Simulation summary

Calculations on BiSrTe [Pmn2_1, no. 31] with r²SCAN (remark: the crystal is unstable) yield an energy change ΔE on giving off solid Te of 1.58 eV atom⁻¹.